DFT results

Calculations on N$_{O}$–N$_{O}$ in hafnon (HfSiO$_{4}$) with r2SCAN yield a metastable ε(0/−1) − E$_{v}$ of 2.68 eV and a metastable ε(−1/−2) − E$_{v}$ of 2.36 eV.
Calculations on the (110) surface of ScGa (space group Cmcm) (ending in Ga over Sc) with r2SCAN yield an E$_{vac}$ − E$_{F}$ of 3.8 eV.
Calculations on a VIr$_{3}$(0001) slab (space group P6$_{3}$/mmc) (6.5 Å thick film) with PBEsol yield an E$_{vac}$ − E$_{F}$ of 5.4 eV.
Calculations on Hf$_{3}$Mn$_{2}$Zn (space group P4/mmm) with r2SCAN yield an imaginary part of the interband dielectric function at 3 eV of 13 and an imaginary part of the interband dielectric function at 5 eV of 10.
Calculations on the Pb$_{Al}$ defect (site 3 of 4) in ordered Ga$_{0.5}$Al$_{0.5}$P (space group P3m1) (1/16 substitution) with LDA (remark: doubtful: it includes the strain energy of another functional's geometry) yield a ΔE$_{sub}$ of 2.6 eV.
With r2SCAN, we obtain for PdAu$_{2}$ (space group R-3m) a distance between the nearest palladium and gold atoms of 2.82 angstrom.
With r2SCAN+U, we obtain for SrLaCoO$_{4}$ (space group I4mm) a mean force-constant self-term for Sr of 139 N/m, a mean force-constant self-term for La of 202 N/m, a mean force-constant self-term for Co of 410 N/m and a mean force-constant self-term for O of 166 N/m.
Calculations on SrMnNiGe$_{2}$ (space group C2) with HSE06 yield a theoretical energy band gap of 0.0 eV.